First-principles data

Task: estimate the r²SCAN+rVV10 result for LiSrPo3 in Cmcm.
Answer: density ρ 7.34 g/cm3, energy above the convex hull of competing phases 40 meV/atom, E_coh 3.15 eV/atom and total density of states (TDOS) at EF 0.14 per eV per atom